Simulation summary

Q: What does DFT-r2SCAN give for Ca<sub>3</sub>ZrPd<sub>4</sub> (P4/mmm)?
A: The unscreened Drude plasma energy is 3.97 eV, the lowest principal unscreened plasma frequency is 2.66 eV, the lowest plasmon energy ħω_pl is 10.57 eV, the negative of the ratio of the real to the imaginary part of the permittivity at 633 nm is 0.92, the solar absorptance of an opaque sample is 35 % and the T<sub>vis</sub> of a 10 nm film is 44 %.